Computed values

| Compound | Symmetry | Case | Theory | Band gap in the paramagnetic state (DMFT optics) [eV] | Reflectivity at 5000 nm (DMFT) [%] | α_DMFT(λ = 5000 nm) [per μm] | DMFT optical spectral weight below 0.5 eV relative to band theory [%] | Flat-surface solar absorptivity calculated by DMFT [%] | Daylight transmittance of a 10 nm film of the metal from dynamical mean-field theory [%] |
|---|---|---|---|---|---|---|---|---|---|
| MnFe4Si3 | Im-3m | double counting: fixed, bands: r2scan, kelvin: 600, wavelength: 5000 | r2SCAN+DMFT at 600 K with a fixed double counting | 0.0 | 72 | 15.1 | 43 | 45.7 | 19 |